DFT results

Formula & Space group & System & Functional & Result \\
\hline
CuHg2InS4 & Pmn2_1 & In-on-Hg antisite, at the chemical potential limit most favorable to the defect & r2SCAN with HSE06 band edges & formation energy with Fermi level at valence band top (charge +1) -0.60 eV; formation energy with Fermi level at valence band top (charge 0) 0.12 eV \\
CaY4Si3O13 & P6_3 & - & DFT (r2SCAN) & static permittivity 16.2 \\